Simulation summary

SnCuNiPd (Pmmm, No. 47) by r²SCAN -> unit cell volume (4 atoms) 56.71 Å³
indium antimonide-IV (Cmcm, No. 63) by r2SCAN+rVV10 -> unit cell volume (24 atoms) 670.1 Å³, volume per atom 27.92 Å³
AlIn2N2As (I-4m2, No. 119) by PBEsol -> unit cell volume 201.3 Å³, number of atoms in the cell 12, volume per atom 16.77 Å³
benitoite-type TlGe3TaO9 by r²SCAN -> unit cell volume 438.5 Å³, number of atoms in the cell 28